{"formula": "BePo", "sg": "#216", "xc": "HSE06 hybrid DFT", "density-of-states mass of the holes in HSE06 [mₑ]": 0.44, "complexity factor of the holes in HSE06": 2.0, "hole mass in HSE06, in the lightest direction [mₑ]": 0.27, "hole mass in HSE06, in the heaviest direction [mₑ]": 0.27, "least vertical distance from the holes' band to the next, near its edge, in HSE06 [eV]": 0.00, "assured complexity factor of the holes in HSE06": 2.0}
{"formula": "rocksalt SrTe", "xc": "HSE06 with spin-orbit coupling where it matters, at 300 K", "density-of-states mass of the holes in HSE06 [mₑ]": 0.76, "density-of-states mass of the electrons in HSE06 [mₑ]": 0.88}